Calculated properties

## Tl$_{2}$SnTe$_{5}$ (I4/mcm, tetragonal)
r2SCAN+rVV10 results
interband part of Im ε(ω) at a photon energy of 3 eV: 15
interband part of Im ε(ω) at a photon energy of 5 eV: 7.9

## La$_{3}$Cu$_{4}$Ga$_{2}$ (C2/m, monoclinic)
r²SCAN results
interband part of Im ε(ω) at a photon energy of 0.5 eV: 78
interband part of Im ε(ω) at a photon energy of 0.75 eV: 61
interband part of Im ε(ω) at a photon energy of 1 eV: 42
interband part of Im ε(ω) at a photon energy of 1.25 eV: 30
interband part of Im ε(ω) at a photon energy of 1.5 eV: 22
interband part of Im ε(ω) at a photon energy of 2 eV: 15

## CuAu-type NaBi
r2SCAN+rVV10 results
interband part of Im ε(ω) at a photon energy of 0.5 eV: 6.6
interband part of Im ε(ω) at a photon energy of 0.75 eV: 1.8
interband part of Im ε(ω) at a photon energy of 1 eV: 0.77
interband part of Im ε(ω) at a photon energy of 1.25 eV: 0.45
interband part of Im ε(ω) at a photon energy of 1.5 eV: 0.36
interband part of Im ε(ω) at a photon energy of 2 eV: 0.41

## V$_{2}$Ru$_{5}$P (Pbam, orthorhombic)
r²SCAN results
interband part of Im ε(ω) at a photon energy of 3 eV: 34
interband part of Im ε(ω) at a photon energy of 5 eV: 12

## V$_{3}$W$_{3}$Mo$_{2}$ (Immm, orthorhombic)
r²SCAN results
interband part of Im ε(ω) at a photon energy of 0.5 eV: 60
interband part of Im ε(ω) at a photon energy of 0.75 eV: 40
interband part of Im ε(ω) at a photon energy of 1 eV: 35
interband part of Im ε(ω) at a photon energy of 1.25 eV: 36
interband part of Im ε(ω) at a photon energy of 1.5 eV: 32
interband part of Im ε(ω) at a photon energy of 2 eV: 26

## AgAu14Bi (P4/mmm)
r²SCAN results
interband part of Im ε(ω) at a photon energy of 0.5 eV: 133
interband part of Im ε(ω) at a photon energy of 0.75 eV: 70
interband part of Im ε(ω) at a photon energy of 1 eV: 44
interband part of Im ε(ω) at a photon energy of 1.25 eV: 26
interband part of Im ε(ω) at a photon energy of 1.5 eV: 15
interband part of Im ε(ω) at a photon energy of 2 eV: 8.3

## TiRhZn$_{2}$ (Pmmn, orthorhombic)
r²SCAN results
interband part of Im ε(ω) at a photon energy of 0.5 eV: 17
interband part of Im ε(ω) at a photon energy of 0.75 eV: 18
interband part of Im ε(ω) at a photon energy of 1 eV: 32
interband part of Im ε(ω) at a photon energy of 1.25 eV: 37
interband part of Im ε(ω) at a photon energy of 1.5 eV: 37
interband part of Im ε(ω) at a photon energy of 2 eV: 20

## Ba$_{2}$Ir$_{3}$PtSn$_{4}$ (P$\bar{4}$m2, tetragonal)
r²SCAN results
interband part of Im ε(ω) at a photon energy of 0.5 eV: 68
interband part of Im ε(ω) at a photon energy of 0.75 eV: 49
interband part of Im ε(ω) at a photon energy of 1 eV: 37
interband part of Im ε(ω) at a photon energy of 1.25 eV: 23
interband part of Im ε(ω) at a photon energy of 1.5 eV: 17
interband part of Im ε(ω) at a photon energy of 2 eV: 15

## BaRu$_{2}$Ge$_{2}$ (Fddd, orthorhombic)
r²SCAN results
interband part of Im ε(ω) at a photon energy of 0.5 eV: 37
interband part of Im ε(ω) at a photon energy of 0.75 eV: 29
interband part of Im ε(ω) at a photon energy of 1 eV: 25
interband part of Im ε(ω) at a photon energy of 1.25 eV: 18
interband part of Im ε(ω) at a photon energy of 1.5 eV: 15
interband part of Im ε(ω) at a photon energy of 2 eV: 17

## SrTaO$_{3}$ (Imma, orthorhombic)
r²SCAN results
interband part of Im ε(ω) at a photon energy of 0.5 eV: 0.68
interband part of Im ε(ω) at a photon energy of 0.75 eV: 0.21
interband part of Im ε(ω) at a photon energy of 1 eV: 0.12
interband part of Im ε(ω) at a photon energy of 1.25 eV: 0.10
interband part of Im ε(ω) at a photon energy of 1.5 eV: 0.09
interband part of Im ε(ω) at a photon energy of 2 eV: 0.17

## Ni$_{3}$Ir (Pmm2, orthorhombic)
r²SCAN results
interband part of Im ε(ω) at a photon energy of 0.5 eV: 113
interband part of Im ε(ω) at a photon energy of 0.75 eV: 68
interband part of Im ε(ω) at a photon energy of 1 eV: 55
interband part of Im ε(ω) at a photon energy of 1.25 eV: 47
interband part of Im ε(ω) at a photon energy of 1.5 eV: 43
interband part of Im ε(ω) at a photon energy of 2 eV: 30

## LaAgSn$_{2}$ (P4/nmm, tetragonal)
r²SCAN results
interband part of Im ε(ω) at a photon energy of 0.5 eV: 82
interband part of Im ε(ω) at a photon energy of 0.75 eV: 62
interband part of Im ε(ω) at a photon energy of 1 eV: 39
interband part of Im ε(ω) at a photon energy of 1.25 eV: 24
interband part of Im ε(ω) at a photon energy of 1.5 eV: 16
interband part of Im ε(ω) at a photon energy of 2 eV: 12

## La$_{3}$Cu$_{4}$Zn$_{7}$ (C2/m, monoclinic)
r²SCAN results
interband part of Im ε(ω) at a photon energy of 3 eV: 8.9
interband part of Im ε(ω) at a photon energy of 5 eV: 6.9

## Mg$_{4}$GaSi$_{3}$ (Pmm2, orthorhombic)
r²SCAN results
interband part of Im ε(ω) at a photon energy of 0.5 eV: 33
interband part of Im ε(ω) at a photon energy of 0.75 eV: 12
interband part of Im ε(ω) at a photon energy of 1 eV: 11
interband part of Im ε(ω) at a photon energy of 1.25 eV: 11
interband part of Im ε(ω) at a photon energy of 1.5 eV: 10
interband part of Im ε(ω) at a photon energy of 2 eV: 14

## YAg$_{4}$Si$_{2}$ (Cmmm, orthorhombic)
r²SCAN results
interband part of Im ε(ω) at a photon energy of 3 eV: 11
interband part of Im ε(ω) at a photon energy of 5 eV: 7.0

## ScPdSn2 (I4/mmm)
r²SCAN results
interband part of Im ε(ω) at a photon energy of 3 eV: 15
interband part of Im ε(ω) at a photon energy of 5 eV: 7.1

## Ba$_{2}$Ag$_{3}$InAl$_{4}$ (P$\bar{4}$m2, tetragonal)
r²SCAN results
interband part of Im ε(ω) at a photon energy of 0.5 eV: 82
interband part of Im ε(ω) at a photon energy of 0.75 eV: 43
interband part of Im ε(ω) at a photon energy of 1 eV: 27
interband part of Im ε(ω) at a photon energy of 1.25 eV: 20
interband part of Im ε(ω) at a photon energy of 1.5 eV: 21
interband part of Im ε(ω) at a photon energy of 2 eV: 15

## Ta$_{5}$Ga$_{4}$ (P6$_{3}$/mcm, hexagonal)
r²SCAN results
interband part of Im ε(ω) at a photon energy of 0.5 eV: 60
interband part of Im ε(ω) at a photon energy of 0.75 eV: 44
interband part of Im ε(ω) at a photon energy of 1 eV: 36
interband part of Im ε(ω) at a photon energy of 1.25 eV: 33
interband part of Im ε(ω) at a photon energy of 1.5 eV: 29
interband part of Im ε(ω) at a photon energy of 2 eV: 22

## PrPdHg (P$\bar{6}$2m, hexagonal)
r²SCAN results
interband part of Im ε(ω) at a photon energy of 0.5 eV: 91
interband part of Im ε(ω) at a photon energy of 0.75 eV: 58
interband part of Im ε(ω) at a photon energy of 1 eV: 33
interband part of Im ε(ω) at a photon energy of 1.25 eV: 20
interband part of Im ε(ω) at a photon energy of 1.5 eV: 16
interband part of Im ε(ω) at a photon energy of 2 eV: 15

## ScFe$_{2}$BP (I4mm, tetragonal)
r²SCAN results
interband part of Im ε(ω) at a photon energy of 0.5 eV: 40
interband part of Im ε(ω) at a photon energy of 0.75 eV: 32
interband part of Im ε(ω) at a photon energy of 1 eV: 28
interband part of Im ε(ω) at a photon energy of 1.25 eV: 27
interband part of Im ε(ω) at a photon energy of 1.5 eV: 23
interband part of Im ε(ω) at a photon energy of 2 eV: 18

## Mo3Pd2N (P4132)
r²SCAN results
interband part of Im ε(ω) at a photon energy of 3 eV: 24
interband part of Im ε(ω) at a photon energy of 5 eV: 10

## La$_{2}$RuAl$_{3}$ (R$\bar{3}$m, rhombohedral)
r²SCAN results
interband part of Im ε(ω) at a photon energy of 0.5 eV: 49
interband part of Im ε(ω) at a photon energy of 0.75 eV: 50
interband part of Im ε(ω) at a photon energy of 1 eV: 55
interband part of Im ε(ω) at a photon energy of 1.25 eV: 37
interband part of Im ε(ω) at a photon energy of 1.5 eV: 31
interband part of Im ε(ω) at a photon energy of 2 eV: 24

## ScCd$_{3}$ (P6$_{3}$/mmc, hexagonal)
r²SCAN results
interband part of Im ε(ω) at a photon energy of 3 eV: 9.2
interband part of Im ε(ω) at a photon energy of 5 eV: 6.3

## PdRhTe (P2$_{1}$/m, monoclinic)
r²SCAN results
interband part of Im ε(ω) at a photon energy of 0.5 eV: 45
interband part of Im ε(ω) at a photon energy of 0.75 eV: 28
interband part of Im ε(ω) at a photon energy of 1 eV: 24
interband part of Im ε(ω) at a photon energy of 1.25 eV: 25
interband part of Im ε(ω) at a photon energy of 1.5 eV: 25
interband part of Im ε(ω) at a photon energy of 2 eV: 19